Simulation summary

crystal & space group & theory & density of states within about 0.4 eV of the Fermi energy [states/eV per atom] \\
\hline
V$_{6}$Pd$_{3}$NiAg$_{2}$ & #12 & BLYP & 1.066 \\